First-principles data

| Crystal | Symmetry | Functional | Volume-specific absorption cross-section σ_abs/V of a small sphere in H₂O (400–700 nm) [μm²/μm³] | Volume-specific absorption cross-section σ_abs/V of a small sphere in H₂O (700–1350 nm) [μm²/μm³] |
|---|---|---|---|---|
| PdSnP | P2_1/c | DFT (r2SCAN) | 9.8 | 3.6 |
| Ti6RuZn5 | Cmmm | DFT (r2SCAN) | 15 | 3.6 |